When C1 S1 Ti2 [P63/mmc, #194] is calculated with r²SCAN + spin-orbit coupling (remark: The undoped crystal's own electrons and holes change the coefficient by 10 μV/K or more up to 10²¹ per cm³ at 300 K, up to 10²¹ at 600 K and up to 10²¹ at 900 K, and the second set's often at heavier doping and lower temperature too. Those values, of which some even have their sign reversed, hang on the overlap, and on giving electrons and holes the same relaxation time. r2SCAN can close a real gap), the undoped conductivity over relaxation time (a, 300 K) is 150 ×10¹⁸ per Ω m s, the undoped conductivity over relaxation time (a, 600 K) is 170 ×10¹⁸ per Ω m s, the undoped conductivity over relaxation time (a, 900 K) is 190 ×10¹⁸ per Ω m s, the undoped conductivity over relaxation time (c, 300 K) is 120 ×10¹⁸ per Ω m s, the undoped conductivity over relaxation time (c, 600 K) is 120 ×10¹⁸ per Ω m s and the undoped conductivity over relaxation time (c, 900 K) is 130 ×10¹⁸ per Ω m s.